| formula | symmetry | functional | result |
|---|---|---|---|
| Ni3Cr2SbP6O24 | R3, No. 146 | r2SCAN+U | formation energy -2.07 eV/atom |
| RhYO3 | Pnma, No. 62 | r2SCAN shifted to the HSE06 gap | refractive index at 589 nm (along a) 2.87; refractive index at 589 nm (along b) 2.68; refractive index at 589 nm (along c) 2.77 |